Simulation summary

barium metatantalate (space group C2/m) / DFT-PBEsol / volume of the unit cell (Z = 2): 279.0 Å³ / volume per atom: 15.50 Å³
β-tripotassium hexafluoroaluminate / DFT (r2SCAN) / volume of the unit cell: 1502 Å³ / number of atoms in the cell: 100
silver(I) sulfide (space group C2/m) / HSE06+D3(BJ) / volume of the unit cell (12 atoms): 224.4 Å³
As1 In2 P1 (space group P-4m2) / GFN1-xTB (tight binding) / volume of the unit cell: 109.0 Å³ / number of formula units Z: 1
Al2 Se4 Te1 (space group I4/m) / hybrid DFT (HSE06) / volume of the unit cell (14 atoms): 377.3 Å³
Bi1 Eu1 O6 Ra2 (space group R-3) / DFT (r2SCAN) / volume of the unit cell (hexagonal axes): 504.3 Å³ / number of atoms in the cell: 30
Hg3 Te4 Zn1 (space group P-43m) / r2SCAN50 / volume of the unit cell: 259.8 Å³ / number of formula units Z: 1
Cu1 Ge1 O7 Tb3 (space group P63) / DFT (r2SCAN) / volume of the unit cell (Z = 2): 292.3 Å³
Ba1 Pd1 Zn1 (space group P63/mmc) / DFT (r2SCAN) / volume of the unit cell (Z = 2): 159.8 Å³
Au2 Mg1 Zn6 (space group C2/m) / DFT (r2SCAN) / volume of the unit cell: 288.2 Å³ / number of formula units Z: 2 / volume per atom: 16.01 Å³
cubic lead zirconium oxide / hybrid DFT (HSE06) / volume of the unit cell (5 atoms): 71.40 Å³
Eu1 Li1 O2 (space group Pnma) / DFT (r2SCAN) / volume of the unit cell: 210.1 Å³ / number of atoms in the cell: 16
Ac1 B12 Ce1 (space group P4/mmm) / DFT (r2SCAN) / volume of the unit cell: 145.0 Å³ / number of atoms in the cell: 14 / volume per atom: 10.36 Å³
Ce1 Sn3 (space group Pm-3m) / B3LYP / volume of the unit cell: 114.2 Å³ / number of formula units Z: 1
Ag1 Sb1 Se3 (space group Cmcm) / DFT-PBEsol / volume of the unit cell (Z = 4): 475.6 Å³
C9H13ClNO2P (space group P-1) / r2SCAN+rVV10 / volume of the unit cell: 533.5 Å³ / number of atoms in the cell: 54
Al2 La3 Sn2 (space group Immm) / DFT (r2SCAN) / volume of the unit cell: 409.4 Å³ / number of formula units Z: 2 / volume per atom: 29.24 Å³
Al1 Ga1 N3 Sc1 (space group P3m1) / DFT-PBE / volume of the unit cell (Z = 1): 59.68 Å³
Sc6Sn2N (space group Fm-3m) / DFT-PBEsol / volume of the unit cell (36 atoms): 700.9 Å³
CaC2-type barium dioxide / DFT (r2SCAN) (remark: doubtful: two programs disagree under PBEsol) / volume of the unit cell (6 atoms): 99.51 Å³
Al1 N2 Sc1 (space group P3m1) / PET-OMAD-S (machine-learned potential) / volume of the unit cell: 146.9 Å³ / number of formula units Z: 3
wolframite-type ScNbO4 (space group P2/c) / MACE-MPA-0 (machine-learned potential) / volume of the unit cell (12 atoms): 144.8 Å³
Zr5B4 (space group P-6m2) / DFT (r2SCAN) / volume of the unit cell: 264.1 Å³ / number of atoms in the cell: 18 / volume per atom: 14.67 Å³
LaMn4Al8 (space group I4/mmm) / MACE-MPA-0 (machine-learned potential) / volume of the unit cell: 406.7 Å³ / number of atoms in the cell: 26